formula  space group  method  result
Er7In9O24  R-3, No. 148  LDA  unit cell volume (hexagonal axes) 1583 Å³; number of atoms in the cell 120; volume per atom 13.19 Å³
Y3InN4  Pm-3m, No. 221  PET-OMAD-S (machine-learned potential)  unit cell volume (8 atoms) 111.8 Å³
C49 HfSi2  -  r2SCAN+SOC  unit cell volume 194.0 Å³; number of atoms in the cell 12
K4NaCaNi6O12  P1  r2SCAN+U  unit cell volume (Z = 1) 341.5 Å³
Ta2Pt  I4/mcm  EAM (force field)  unit cell volume (Z = 4) 213.6 Å³
AsS2  C2, No. 5  r2SCAN+rVV10  unit cell volume (24 atoms) 563.3 Å³
NaBCl4  I4_1/a, No. 88  r2SCAN+rVV10  unit cell volume 538.8 Å³; number of formula units Z 4; volume per atom 22.45 Å³
half-Heusler YPtSb  -  PET-OMAD-S (machine-learned potential)  unit cell volume (12 atoms) 278.8 Å³
Cs2AgF4  Cmce, No. 64  SCAN  unit cell volume (28 atoms) 588.6 Å³
AuMn2CoO4  Pmmm, No. 47  LDA  unit cell volume 81.43 Å³; number of atoms in the cell 8
Li3Ni2In3  R3m  r²SCAN  unit cell volume (hexagonal axes, Z = 3) 371.3 Å³
Ru2Ag3Cu3  C2/m, No. 12  MACE-MPA-0 (machine-learned potential)  unit cell volume (Z = 2) 236.8 Å³
PbZnSSe  P3m1, No. 156  PBEsol  unit cell volume 337.7 Å³; number of formula units Z 3
Ta2V  I4/mmm, No. 139  PET-OMAD-S (machine-learned potential)  unit cell volume 96.70 Å³; number of atoms in the cell 6
WCr11Si24  F222, No. 22  r2SCANh  unit cell volume 1672 Å³; number of formula units Z 4
Nb5Pd4As4  I4/m, No. 87  r²SCAN  unit cell volume (Z = 2) 420.7 Å³